WC predicts that Fe₃Pt₅CoNi (Pm, #6) (remark: another spin order may be lower) has a net magnetic moment of 13.39 μB per formula unit.
r²SCAN+D4 gives Li₅BiI₄ (C2/m, #12) a net magnetic moment of 0.00 μB/formula unit.
vdW-DF2 predicts that MnFePtNi (Pmmm, #47) (remark: another spin order may be lower) has a magnetic moment of 6.20 μB per formula unit.
r²SCAN+U gives CoFeO3 (C2/m) a net magnetic moment of 1.0 μB/formula unit.
r²SCAN+rVV10 predicts that Mg₃Pt₅ (Cmmm, #65) has a magnetic moment of 0.00 μB/formula unit.
r²SCAN+U predicts that RbCrPuO6 (P21) has a magnetic moment per formula unit of 0.00 μB.
vdW-DF-C09 predicts that Co2Ni (P-3m1) has a magnetic moment of 3.83 μB/formula unit.
r2SCAN meta-GGA gives MgWAg₂ (P2/m, #10) a magnetic moment per formula unit of 0.00 μB.
DFT (PBEsol) gives Ru3PtNi2 (P3m1) (remark: another spin order may be lower) a magnetic moment per formula unit of 1.09 μB.
r²SCAN+rVV10 predicts that Ag₂Hg₂CdTe₄ (I4̄2m, #121) has a magnetic moment per formula unit of 0.00 μB.
r²SCAN+rVV10 predicts that SnS₂O₆F₂ (P2₁/c, #14) has a total magnetic moment of 0.00 μB/formula unit.
DFT-LDA gives FeCoSn₄ (I422, #97) (remark: other calculations of this phase find no net moment) a total magnetic moment per formula unit of 0.78 μB.
HSE06 hybrid DFT predicts that NdY3S6 (P21/m) (remark: other calculations of this phase find no net moment) has a total magnetic moment per formula unit of 3.0 μB.
r²SCANh gives DyFeO3 (Pnma) (remark: 4f moments left out) a magnetic moment of 0.00 μB/formula unit.
r2SCAN meta-GGA gives CaV₂P₂ (I4/mmm, #139) (remark: the magnetic order is undecided) a net magnetic moment per f.u. of 0.00 μB.
revTPSS gives ScOs₂ (P6₃/mmc, #194) a magnetic moment of 0.00 μB/formula unit.